1. V₃Nb₃B₄ [#38]: DFT-r2SCAN interband ε2 (0.5 eV) 49, interband ε2 (0.75 eV) 47, interband ε2 (1 eV) 43, interband ε2 (1.25 eV) 33, interband ε2 (1.5 eV) 28, interband ε2 (2 eV) 24
2. HfPd [Cmcm]: DFT-r2SCAN interband ε2 (0.5 eV) 53, interband ε2 (0.75 eV) 55, interband ε2 (1 eV) 45, interband ε2 (1.25 eV) 34, interband ε2 (1.5 eV) 29, interband ε2 (2 eV) 17